Computed values

hexagonal Bi2Ca2In (space group No. 194)
functional: r2SCAN+rVV10
permittivity at 633 nm (ε1): -1.9
permittivity at 633 nm (ε2): 17

orthorhombic CuGe3La2Rh2 (space group No. 38)
functional: r²SCAN
permittivity at 633 nm (ε1): 1.3
permittivity at 633 nm (ε2): 16

hexagonal La2Ni7 (space group No. 194)
functional: r²SCAN
permittivity at 633 nm (ε1): -2.8
permittivity at 633 nm (ε2): 27

Nb4NiC2 (space group Cmcm)
functional: r²SCAN
permittivity at 633 nm (ε1): 2.3
permittivity at 633 nm (ε2): 23